Computed values

| Crystal | Space group | Case | Functional | Result |
|---|---|---|---|---|
| (010) orthorhombic CrAl surface | No. 62 | d_slab = 4.1 Å | PBEsol+DMFT | linear specific heat coefficient γ 12.832 mJ/(mol K²) |
| cubic MgPdTe | No. 216 | - | r²SCAN | E_above_hull 38 meV atom⁻¹; atomization energy per atom 3.44 eV per atom; Fermi-level density of states 0.03 per eV per atom; γ_bare 0.24 mJ/(mol K²); theoretical density 6.67 g/cc; ΔEf with SOC -0.736 eV per atom |
| VFe3As4 | Pm | - | r²SCAN | E_above_hull 29 meV atom⁻¹; atomization energy per atom 3.98 eV per atom; Fermi-level density of states 0.15 per eV per atom; γ_bare 2.72 mJ/(mol K²); theoretical density 7.33 g/cc |
| tetragonal Ni₃IrGa₄ | No. 139 | - | r²SCAN | E_above_hull 68 meV atom⁻¹; atomization energy per atom 4.42 eV per atom; Fermi-level density of states 0.42 per eV per atom; γ_bare 7.84 mJ/(mol K²); theoretical density 10.72 g/cc; ΔEf with SOC -0.355 eV per atom |